Nd₂MgSb₄ (P4̄m2) / r²SCAN+rVV10 / shear modulus 32 GPa / Young's modulus 81 GPa
SmNiGe₃ (Cmmm) / r2SCAN / plasma frequency 4.03 eV / rms Fermi velocity 6.77 ×10⁵ m/s / resistivity times mean free path 21.8 ×10⁻¹⁶ Ω m² / lowest plasma frequency 2.49 eV / highest plasma frequency 4.72 eV / resistivity times mean free path along best axis 16.1 ×10⁻¹⁶ Ω m²
Sc7SiS5 (Cmcm) / r2SCAN / nearest neighbours (Sc–S) 2.50 Å / nearest neighbours (Sc–Si) 2.68 Å
YMn₂Al₁₀ (Cmcm) / r2SCAN / volume 16.1 Å³ per atom
Ga2TeSe2 (Cc) / HSE06 / theoretical band gap 1.34 eV
ordered InP₀.₅As₀.₅ (P3m1) / GFN1-xTB (tight binding) / lowest optical phonon at the zone centre (negative if imaginary) 21.13 cm⁻¹
Rb₅CuO₂Te (P4/mmm) / GW (G₀W₀@r²SCAN) / median energy of the optical transitions 7.029 eV
VO(SeO₃) (P2₁/c) / r²SCAN+U / magnetisation 0.15 T
Co2GeF8 (P-1) / r²SCAN+U / energy above hull 68 meV/atom / density 4.49 g/cm³
Ag₆CuNiIn₄ (Cm) / HSE06 / energy of mixing from Ag3CuIn2 and Ag3NiIn2 in the Amm2 structure 0.413 meV/atom
CuAlSe2 (R3m), (11-20) surface, 5.9 Å film / HSE06 (remark: doubtful: it includes the strain energy of another functional's geometry) / surface energy 0.32 J/m²
CsNaMnBr₄ (P2₁/m) / r²SCAN+U+rVV10 / electron mass (along b) 0.41 m_e / electron mass (at 3° from the normal to the bc plane) 0.44 m_e / electron mass (at 3° from c) 0.48 m_e
Ti₈CO₃ (C2/m) / r2SCAN / shear modulus 118 GPa / Young's modulus 294 GPa / Poisson ratio 0.24 / density 4.97 g/cm³ / hydrostatic bulk modulus 189 GPa / universal anisotropy index 0.79
Pt₄B (R3̄m) / r2SCAN / mean Bader charge (Pt) -0.14 e / mean Bader charge (B) 0.55 e
Ti(101̄0)/phosphorene monolayer contact / r²SCAN+rVV10 (remark: the sheet didn't stay whole) / unrelaxed work of separation 6.74 J/m² / spacing 1.44 Å / work function of the contact 3.86 eV / change of vacuum level on adding the sheet 0.946 eV
MgCr₂Te₄ (Fd3̄m) / r²SCAN+rVV10 / field gradient's asymmetry (Te) 0.00
BaGa₂O₃S (Imm2) / r2SCAN (remark: signs depend on the cell's orientation) / piezoelectric strain coefficient (d15) -0.2 pC/N / piezoelectric strain coefficient (d24) -4.7 pC/N / piezoelectric strain coefficient (d31) -3.2 pC/N / piezoelectric strain coefficient (d32) -1.0 pC/N / piezoelectric strain coefficient (d33) 3.3 pC/N
Lu2O2Se (P63/mmc) / r2SCAN / field gradient Vzz (Lu) -0.24 ×10²¹ V/m² / field gradient's asymmetry (Lu) 0.00 / quadrupole coupling size (Lu) 20.3 MHz / highest NQR line (Lu) 4.35 MHz / field gradient Vzz (O) -1.92 ×10²¹ V/m² / field gradient's asymmetry (O) 0.00
RbAuNpSe₃ (Cmcm) / r²SCAN+rVV10 / electron density of states mass 6.8 m_e / effective density of conduction states at 300 K 4.4e+20 per cm³ / distance to the next conduction band of its spin 0.00 eV / hole mass 1.1 m_e / hole density of states mass 2.0 m_e / effective density of valence states at 300 K 7e+19 per cm³
orthorhombic ZnSnN2 (Pna21) / r2SCAN / mean electron effective mass 0.08 electron masses
TeSeO4 (C2221) / LDA / mean electron effective mass 0.92 electron masses
Ca3VCl8 (R-3m) / HSE06 / theoretical layer band gap 4.51 eV
BiCu3S3 (P212121), S on Bi's site, in the growth that favours it most / r²SCAN with HSE06 band edges (remark: further charges may be stable) / formation energy with Fermi level in mid gap 2.15 eV
SrLaAgTe₂Se (Cmcm) / r²SCAN+rVV10 shifted to the HSE06 gap / theoretical onset above band gap 0.54 eV / onset of direct absorption at 10 per μm 2.73 eV / direct absorption at 589 nm 0.53 per μm / efficiency of an ideal solar cell 0.5 μm thick by direct absorption 14.2 %
C₂₆H₄₂Cl₄N₄O (P1) / r²SCAN+rVV10 / mean electron effective mass 47.00 electron masses
TaSe3 (P21/m), at 300 K / r²SCAN+rVV10 (remark: metallic, and in good metals electrons carry most of the heat; the lattice part leaves out scattering by electrons, so may be too high) / lattice thermal conductivity 4.0 W/(m K) / isotopically pure lattice thermal conductivity 4.1 W/(m K) / lattice thermal conductivity in 100 nm grains 2.4 W/(m K) / lattice thermal diffusivity 2.2 mm²/s / isochoric heat capacity 1.81 MJ/(m³ K) / heat capacity weighted anharmonic linewidth percent of frequency 1.0
K₄HfO₄ (P1̄) / r2SCAN / electrons per atom (filled shells, K 3p) 6.0 / band centre from the valence band top (filled shells, K 3p) -12.21 eV / electrons per atom (filled shells, Hf 5d) 2.0 / band centre from the valence band top (filled shells, Hf 5d) -1.46 eV / electrons per atom (filled shells, O 2p) 5.1 / band centre from the valence band top (filled shells, O 2p) -0.85 eV
LiC₁₂ (P6/mmm) / r²SCAN+rVV10 / interband ε2 (0.5 eV) 3.1 / interband ε2 (0.75 eV) 0.97 / interband ε2 (1 eV) 0.66 / interband ε2 (1.25 eV) 1.0 / interband ε2 (1.5 eV) 1.5 / interband ε2 (2 eV) 1.8
rock-salt EuS (Fm3̄m) / PBEsol / spin moment of Eu 6.64 μB
Te2SO7 (Pmn21) / r²SCAN+rVV10 / hydrostatic bulk modulus 37.9 GPa
SrRu₂S₅ (Pmn2₁) / r2SCAN / volume 18.2 Å³ per atom
ZrV₂Te₆ (C2/m) / HSE06+D3(BJ) / theoretical band gap 0.00 eV